Q: What does DFT (r2SCAN) give for LaZn4Ge3 (space group P4/mmm)?
A: The ε2^inter(3 eV) is 18 and the ε2^inter(5 eV) is 7.5.

Q: What does r2SCAN+rVV10 give for Sb(Sn) in ZnAl2SnO6 (space group R3) (on 1 of 4 sublattice sites)?
A: The calculated largest gap near EF is 1.994 eV and the calculated energy gap between occupied and unoccupied states is 0.351 eV.

Q: What does r2SCAN shifted to the HSE06 gap give for PdGaTeO6 (space group C2/c)?
A: The long-wavelength limit of the optical refractive index n∞ is 2.61, the ε∞ is 6.81, the refractive index at a wavelength of 589 nm is 3.73, the double refraction at long wavelengths is 0.179, the birefringence Δn at 589 nm is 0.949 and the lowest photon energy with direct absorption coefficient α_dir ≥ 1 μm⁻¹ is 1.65 eV.

Task: estimate the GW (G0W0@r2SCAN) result for Ga2S2Se (space group I41md).
Answer: calculated largest gap near EF 3.914 eV and calculated energy gap between occupied and unoccupied states 3.914 eV

Task: estimate the DFT (r2SCAN) result for Mg2Si5N8 (space group Cc) (at 300 kelvin).
Answer: κL 9.2 W/(m·K), isotopically pure κph 9.3 W/(m·K), lattice thermal conductivity κL for 100 nm grains 4.6 W/(m·K), lattice thermal diffusivity (D_lat) 4.3 mm²/s, CV/V 2.14 MJ/(m³ K) and anharmonic phonon line width in % of frequency (heat-capacity-weighted average) 1.5

Q: What does r2SCAN+U give for NaBa4Mn2O9 (space group P321)?
A: The calculated electronic band gap is 0.00 eV.

Task: estimate the DFT (r2SCAN) result for V6PtGa5 (space group Immm).
Answer: elastic constant C11 164 GPa, elastic constant C12 103 GPa, elastic constant C13 143 GPa, elastic constant C22 247 GPa, elastic constant C23 85.2 GPa and elastic constant C33 157 GPa

Q: What does r2SCAN+rVV10 give for C9H9NO2 (space group P-1)?
A: The B/G ratio is 2.22, the longitudinal speed of sound is 3.76 km/s, the transverse sound velocity is 1.99 km/s, the average acoustic velocity is 2.23 km/s, the Debye temperature θD is 323 K and the glass limit of κ_lat is 1.0 W/(m·K).

Q: What does DFT (r2SCAN) give for Ca2H3I (space group P-3m1)?
A: The atomic volume is 16.7 Å³/atom.

Q: What does DFT (r2SCAN) give for Ga3AlSbP3 (space group Pm)?
A: The ⟨dNN⟩ (P site, 4-fold coordination) is 2.395 Å.

Q: What does DFT (r2SCAN) give for NaSH (space group P21/m)?
A: The highest phonon frequency ω_max is 2641 cm⁻¹, the average phonon wavenumber is 477 cm⁻¹, the Debye temperature from the mean lattice vibrational frequency is 915 K, the widest phononic band gap is 2097 cm⁻¹, the ZPVE is 88.7 meV atom⁻¹ and the specific heat at constant volume at 298 K is 1.07 J/(g K).

Task: estimate the r2SCAN+rVV10 result for botallackite (Cu2(OH)3Cl).
Answer: E above hull 6 meV atom⁻¹, cohesive energy 3.74 eV atom⁻¹ and crystal density 3.69 g/cm³
When it is measured, the density is 3.6 g/cm³ (botallackite, approximate).

Task: estimate the DFT (r2SCAN) result for neutral Vac(Sc) in Sc2S3 (space group Fddd) (at (0.12, 0.12, 0.04), Wyckoff 16g, in the Sc-rich regime).
Answer: ΔEf without atomic relaxation 9.67 eV

Task: estimate the r2SCAN+U result for CuMn2CrO6 (space group P1) (at 300 kelvin).
Answer: frequency at 50% cumulative lattice thermal conductivity for 100 nm grains 109 cm⁻¹ and frequency at 90% cumulative lattice thermal conductivity for 100 nm grains 252 cm⁻¹

Task: estimate the r2SCAN+rVV10 result for CsHg2VBr8 (space group P-1).
Answer: atomic volume 32.8 Å³/atom

Q: What does r2SCAN+U give for Na2Mn(SO4)2·2H2O (space group P21/c)?
A: The average Na vibrational frequency ωav is 155 cm⁻¹, the average Mn vibrational frequency ωav is 178 cm⁻¹, the average H vibrational frequency ωav is 1695 cm⁻¹, the average S vibrational frequency ωav is 679 cm⁻¹ and the average O vibrational frequency ωav is 485 cm⁻¹.